Calculated properties

Ba6Sr3CaGe4N12 [P1] was studied in HSE06, where its cell volume V equals 488.3 Å³ and its number of formula units Z equals 1.
Be4TeO7 [F-43m] was studied in r2SCAN, where its cell volume V (Z = 4) equals 435.8 Å³.
Within r2SCAN, Fe3Rh4In [P4/mmm] is found to have a cell volume V (8 atoms) of 113.6 Å³.
Within r2SCAN+D3(BJ), BaIBr [F-43m] is found to have a cell volume V of 511.0 Å³ and a number of atoms in the cell of 12.
Within BEEF-vdW, LaIrGaSn2 [P4/nmm] is found to have a cell volume V (10 atoms) of 243.5 Å³ and a volume per atom of 24.35 Å³.
Sb2Te3 [Pnma] was studied in MACE-MPA-0+D3(BJ) (machine-learned potential), where its cell volume V equals 648.8 Å³ and its number of atoms in the cell equals 20.
Within PET-MAD-S 1.6 (machine-learned potential), Ga2AlP3 [P63mc] is found to have a cell volume V of 244.4 Å³ and a number of formula units Z of 2.
Mg2Ag5Cd [C2/m] was studied in r2SCAN+rVV10, where its cell volume V (16 atoms) equals 281.4 Å³.
RbTaF3 [Pm-3m] was studied in r2SCAN (remark: doubtful: the cells may be in different spin or electronic states, so their differences needn't come from the stated change), where its cell volume V (Z = 1) equals 79.99 Å³ and its volume per atom equals 16.00 Å³.
Within vdW-DF-cx, AsS3 [P6] is found to have a cell volume V of 228.1 Å³ and a number of formula units Z of 2.
Within PBE, Li8SrCaB4O12 [P2/m] is found to have a cell volume V (26 atoms) of 275.5 Å³.
Au3In2Sb [Cmcm] was studied in CHGNet 0.3.0 (machine-learned potential) (remark: doubtful: it relaxed to a cell whose proportions differ from the given one's by over 8%), where its cell volume V equals 563.9 Å³, its number of atoms in the cell equals 24 and its volume per atom equals 23.50 Å³.